| formula | symmetry | functional | result |
|---|---|---|---|
| CuSbSe<sub>3</sub> | No. 36 | r2SCAN+rVV10 | DOS at the Fermi level (SOC included) 0.68 per eV per atom |
| HfTiCu<sub>2</sub>Ge<sub>4</sub> | No. 99 | DFT (r2SCAN) | DOS at the Fermi level (SOC included) 0.44 per eV per atom |
| Ag<sub>3</sub>Au<sub>4</sub>Ga | No. 139 | DFT (r2SCAN) | DOS at the Fermi level (SOC included) 0.25 per eV per atom |
| TaFe4 | I4/m | DFT (r2SCAN) | DOS at the Fermi level (SOC included) 0.56 per eV per atom; spin-orbit-corrected cohesive energy E<sub>coh</sub> 5.20 eV per atom |